sillenite-type Bi12SiO20 was studied in r²SCAN, where its field gradient Vzz (Bi) equals -55.0 ×10²¹ V/m², its field gradient's asymmetry (Bi) equals 0.43, its quadrupole coupling size (Bi) equals 561 MHz, its highest NQR line (Bi) equals 92.2 MHz and its field gradient Vzz (Si) equals 0.00 ×10²¹ V/m².
Within r²SCAN, rhombohedral InAu5 [R32] is found to have a field gradient Vzz (In) of 2.54 ×10²¹ V/m², a field gradient's asymmetry (In) of 0.00, a quadrupole coupling size (In) of 47.4 MHz and a highest NQR line (In) of 7.90 MHz.
Fr2AgAmI6 [Fm-3m] was studied in r²SCAN+rVV10, where its field gradient Vzz (Fr) equals 0.00 ×10²¹ V/m², its field gradient Vzz (Ag) equals 0.00 ×10²¹ V/m², its field gradient Vzz (Am) equals 0.00 ×10²¹ V/m², its field gradient Vzz (I) equals 22.8 ×10²¹ V/m², its field gradient's asymmetry (I) equals 0.00 and its quadrupole coupling size (I) equals 379 MHz.
Within r²SCAN, Ga5Al2 [P4/mbm] is found to have a field gradient Vzz (Al) of 0.76 ×10²¹ V/m², a field gradient's asymmetry (Al) of 0.45, a quadrupole coupling size (Al) of 2.71 MHz and a highest NQR line (Al) of 0.783 MHz.
Within r²SCAN, orthorhombic AlNb4C2 [Cmcm] is found to have a field gradient Vzz (Al) of -0.38 ×10²¹ V/m², a field gradient's asymmetry (Al) of 0.27, a quadrupole coupling size (Al) of 1.36 MHz, a highest NQR line (Al) of 0.402 MHz, a field gradient Vzz (C) of -0.62 ×10²¹ V/m² and a field gradient's asymmetry (C) of 0.11.
Within r²SCAN, tetragonal NiFeTa4 [I422] is found to have a field gradient Vzz (Ni) of 0.92 ×10²¹ V/m², a field gradient's asymmetry (Ni) of 0.00, a quadrupole coupling size (Ni) of 3.62 MHz and a highest NQR line (Ni) of 1.81 MHz.
Within r²SCAN, monoclinic PtCuSe4 [P2/m] is found to have a field gradient Vzz (Cu) of 2.49 ×10²¹ V/m², a field gradient's asymmetry (Cu) of 0.24, a quadrupole coupling size (Cu) of 13.3 MHz and a highest NQR line (Cu) of 6.70 MHz.
Within r²SCAN, tetragonal SnAu2Mg3 [P4/mmm] is found to have a field gradient Vzz (Sn) of -7.34 ×10²¹ V/m² and a field gradient's asymmetry (Sn) of 0.00.